Calculated properties

1. orthorhombic CeRu2CP (Cmcm): r²SCAN+rVV10 (remark: the magnetic order is undecided) net moment 0.00 μB/formula unit
2. orthorhombic NdIr3Si2 (neodymium iridium silicide) (Imma): DFT-r2SCAN (remark: 4f moments left out) net magnetic moment 0.00 μB per formula unit
3. monoclinic Fe8Co2Ge (iron cobalt germanide) (C2/m): DFT-r2SCAN magnetic moment 24.30 μB/formula unit
4. trigonal Hf2TaV3C4 (hafnium tantalum vanadium carbide) (P-3m1): DFT-HSE06 (remark: another spin order may be lower) total spin moment 3.01 μB per formula unit
5. orthorhombic K5VI8 (potassium vanadium iodide) (Cmmm): r²SCAN+U+rVV10 total spin moment 2.00 μB per formula unit
6. cubic AlV4S8 (aluminum vanadium sulfide) (F-43m): DFT-PBEsol magnetic moment 0.53 μB per formula unit
7. tetragonal La4Ni4FeRu3Al8 (I-42m): DFT-PBEsol (remark: another spin order may be lower) total magnetic moment 0.87 μB per formula unit
8. MnNi2S6 (C2/m): MS1 (remark: other calculations of this phase find no net moment) net moment 3.00 μB/formula unit
9. trigonal Mn-Rh-Pt compound Mn3Rh2Pt (P-3m1): DFT-PBEsol (remark: other calculations of this phase find no net moment) total spin moment 12.98 μB/formula unit
10. monoclinic Ba2IrO4 (barium iridium oxide) (C2/c): DFT-r2SCAN (remark: the magnetic order is undecided) net magnetic moment 0.33 μB per formula unit
11. orthorhombic FeB2 (iron boride) (Pnma): DFT-r2SCAN magnetic moment 0.00 μB per formula unit
12. monoclinic Co-Pt-Al compound CoPt3Al2 (Cm): OFR2 (remark: another spin order may be lower) total spin moment 1.18 μB/formula unit
13. MgMoO3 (P-1): r²SCAN+U (remark: the magnetic order is undecided) net moment per formula unit 0.00 μB
14. MgCuGa (F-43m): DFT-r2SCAN magnetic moment 0.00 μB/formula unit
15. tetragonal KBF4 (I4_1/a): DFT-r2SCAN magnetic moment 0.00 μB/formula unit
16. beta-CoO2H: DFT-HSE06 total spin moment 0.00 μB/formula unit
17. stibnite-type BiSbSe3: r²SCAN+D4 total spin moment 0.00 μB/formula unit
18. antiperovskite ZnCCo3: DFT-PBE (remark: other calculations of this phase find no net moment) net magnetic moment 1.08 μB/formula unit
19. Na2ZnFeF7 (Ima2): PBE+U total spin moment 0.00 μB/formula unit
20. Co3PdN (Pm-3m): M06-SX magnetic moment per formula unit 6.07 μB
21. orthorhombic Co-Au compound CoAu5 (Cmmm): DFT-PBEsol (remark: not the ground state) total spin moment 1.71 μB per formula unit
22. trigonal Rb2K2V5O12 (rubidium potassium vanadium oxide) (P-3m1): PBE+U (remark: another spin order may be lower) net moment 5.00 μB/formula unit
23. CuSc2CrO6 (C2/m): DFT-HSE06 (remark: another spin order may be lower) total spin moment per formula unit 3.0 μB
24. siderite (FeCO3) (R-3c): AM05 net magnetic moment per formula unit 4.0 μB
25. Ge2TeS (P63mc): DFT-r2SCAN total spin moment 0.00 μB per formula unit
26. Ta3Fe2 (I4/mmm): DFT-r2SCAN (remark: another spin order may be lower) magnetic moment 3.42 μB/formula unit
27. triclinic InGa3O6 (indium gallium oxide) (P-1): r²SCAN+rVV10 net moment per formula unit 0.00 μB
28. CuAu3 (Pm-3m): DFT-r2SCAN magnetic moment 0.00 μB/formula unit
29. B2 NpAs: LDA+SOC total magnetic moment 3.35 μB per formula unit
30. orthorhombic CsNiAsO4 (Pna2_1): PBE+U (remark: another spin order may be lower) magnetic moment 2.00 μB per formula unit
31. tetragonal CsKCr2F8 (cesium potassium chromium fluoride) (P4/nmm): PBE+U total spin moment 0.00 μB per formula unit
32. tetragonal SrCuMg30O32 (strontium copper magnesium oxide) (P4/mmm): DFT-r2SCAN total magnetic moment 0.00 μB/formula unit